Computed values

Crystal, Space group, System, Theory, Remark, Result
CsGaSe3, P21/c, "interstitial H, in the growth that favours it most", r²SCAN+rVV10 with HSE06 band edges, -, E_form at the VBM (q = +1) 0.69 eV; E_form at the VBM (q = 0) 1.36 eV; E_form at the VBM (q = -1) 2.47 eV
gittinsite (CaO7Si2Zr), -, "Zr-on-Si antisite (ZrSi), under the most favorable growth conditions for the defect", r²SCAN with HSE06 band edges, -, E_form at the VBM (q = -3) 20.33 eV; E_form at the VBM (q = -4) 27.59 eV
ordered In0.5Ga1.5O3, "P-1, #2", "O vacancy (VO), 2i site, fractional coordinates 0.24, 0.32, 0.4, growth regime where this defect forms most readily", r²SCAN with HSE06 band edges, further charges may be stable, E_form at the VBM (q = +2) -3.89 eV; E_form at the VBM (q = +1) -1.06 eV; E_form at the VBM (q = 0) 1.31 eV
NOS2Y3, "C2/m, #12", "O-site F (FO), under the most favorable growth conditions for the defect", r²SCAN with HSE06 band edges, further charges may be stable, E_form at the VBM (q = +1) -2.73 eV
Al2BeN4Si, "I-42m, #121", "Si vacancy (VSi), under the most favorable growth conditions for the defect", r²SCAN with HSE06 band edges, -, E_form at the VBM (q = +4) 2.48 eV; E_form at the VBM (q = +3) 3.46 eV; E_form at the VBM (q = +2) 4.65 eV; E_form at the VBM (q = +1) 6.77 eV; E_form at the VBM (q = -1) 10.58 eV; E_form at the VBM (q = -2) 13.93 eV
anatase TiO2, I41/amd, "interstitial N, in the growth that favours it most", r²SCAN with HSE06 band edges, -, E_form at the VBM (q = +4) -2.44 eV; E_form at the VBM (q = 0) 5.32 eV; E_form at the VBM (q = -1) 7.33 eV; E_form at the VBM (q = -3) 15.10 eV
kyanite-type Al2GeO5, -, "O interstitial (O_i), under the most favorable growth conditions for the defect", r²SCAN with HSE06 band edges, -, E_form at the VBM (q = +2) 2.02 eV; E_form at the VBM (q = +1) 2.49 eV; E_form at the VBM (q = 0) 4.00 eV; E_form at the VBM (q = -1) 8.13 eV; E_form at the VBM (q = -2) 11.42 eV
CdSbS2Cl, Pnma, "S on Cl's site, in the growth that favours it most", r²SCAN with HSE06 band edges, further charges may be stable, E_form at the VBM (q = -1) 1.56 eV
HfS3, Cmcm, "S vacancy, site 8g at 0.2 0.91 0.25, in the growth that favours it most", r²SCAN+rVV10 with HSE06 band edges, -, E_form at the VBM (q = 0) 0.32 eV; E_form at the VBM (q = -1) 2.23 eV; E_form at the VBM (q = -2) 3.53 eV
LiInMo3O8 (lithium indium molybdenum oxide), "P3m1, #156", "Mo-on-In antisite (MoIn), under the most favorable growth conditions for the defect", r²SCAN with HSE06 band edges, further charges may be stable, E_form at the VBM (q = +2) -1.82 eV; E_form at the VBM (q = +1) -1.15 eV; E_form at the VBM (q = 0) -0.04 eV
Sc2O2S (scandium oxysulphide), "P63/mmc, #194", "O-site F (FO), under the most favorable growth conditions for the defect", r²SCAN with HSE06 band edges, further charges may be stable, E_form at the VBM (q = +1) -1.99 eV
Lu4Zr3O12 (lutetium zirconium oxide), "P1, #1", "Zr interstitial (Zr_i), under the most favorable growth conditions for the defect", r²SCAN with HSE06 band edges, -, E_form at the VBM (q = +4) -11.59 eV; E_form at the VBM (q = +3) -7.97 eV; E_form at the VBM (q = +2) -4.13 eV; E_form at the VBM (q = +1) 0.10 eV; E_form at the VBM (q = 0) 4.66 eV; E_form at the VBM (q = -1) 9.51 eV